Q: What does r2SCAN+U shifted to the HSE06 gap give for Sr3YFe2O8 (space group Cm)?
A: The n_c(589 nm) is 1.92, the b-axis refractive index at 589 nm is 2.02 and the refractive index for 589 nm light polarised parallel to the a-axis is 2.27.

Task: estimate the r2SCAN+rVV10 shifted to the HSE06 gap result for Rb2CuBr2Cl4 (space group I4/mmm).
Answer: refractive index perpendicular to the c axis at 589 nm 2.02 and n_c(589 nm) 2.46

Q: What does r2SCAN+U shifted to the HSE06 gap give for MgCr2O6 (space group Amm2)?
A: The refractive index for 589 nm light polarised parallel to the a-axis is 2.07, the b-axis refractive index at 589 nm is 1.83 and the n_c(589 nm) is 2.11.

Task: estimate the r2SCAN shifted to the HSE06 gap result for Ag5(BF4)F4 (space group I-4).
Answer: refractive index perpendicular to the c axis at 589 nm 1.74 and n_c(589 nm) 1.72

Task: estimate the r2SCAN+U shifted to the HSE06 gap result for LaAgMgFeO6 (space group Pc).
Answer: 589 nm refractive index for polarization 53° off the c-axis 3.07, real part of the refractive index at 589 nm with the electric field 22° off the a axis 3.91 and b-axis refractive index at 589 nm 4.41

Task: estimate the r2SCAN shifted to the HSE06 gap result for CmSiS3 (space group P21/c).
Answer: 589 nm refractive index for polarization 47° off the c-axis 2.56, real part of the refractive index at 589 nm with the electric field 13° off the a axis 2.58 and b-axis refractive index at 589 nm 2.58

Task: estimate the r2SCAN+rVV10 shifted to the HSE06 gap result for C6H5NO5S (space group P-1).
Answer: 589 nm refractive index for polarization 44° off the c-axis 1.56, real part of the refractive index at 589 nm with the electric field 46° off the a axis 1.83 and RI at 589 nm (vibration direction 26° from b) 1.88

Task: estimate the r2SCAN+U shifted to the HSE06 gap result for AcNiOsO6 (space group P312).
Answer: refractive index perpendicular to the c axis at 589 nm 2.74 and n_c(589 nm) 2.95

Task: estimate the r2SCAN+rVV10 shifted to the HSE06 gap result for C4H6N7NaO2 (space group P21/c).
Answer: b-axis refractive index at 589 nm 1.58, real part of the refractive index at 589 nm with the electric field 12° off the a axis 1.79 and 589 nm refractive index for polarization 12° off the c-axis 1.84

Task: estimate the r2SCAN+U shifted to the HSE06 gap result for KMnF6 (space group P-1).
Answer: 589 nm refractive index for polarization 25° off the c-axis 2.17, RI at 589 nm (vibration direction 12° from b) 2.86 and real part of the refractive index at 589 nm with the electric field 15° off the a axis 3.06

Q: What does r2SCAN+rVV10 shifted to the HSE06 gap give for beta-Zn2(SeO3)Cl2?
A: The 589 nm refractive index for polarization 44° off the c-axis is 1.77, the real part of the refractive index at 589 nm with the electric field 34° off the a axis is 1.82 and the b-axis refractive index at 589 nm is 1.85.
In experiments on Zn2(SeO3)Cl2 (sophiite, Pccn), the refractive index is 1.726 (at 589 nm, middle principal value).

Task: estimate the r2SCAN shifted to the HSE06 gap result for LiBaGdS3 (space group C2/m).
Answer: 589 nm refractive index for polarization 7° off the c-axis 2.32, RI at 589 nm (almost normal to the bc plane) 2.40 and b-axis refractive index at 589 nm 2.41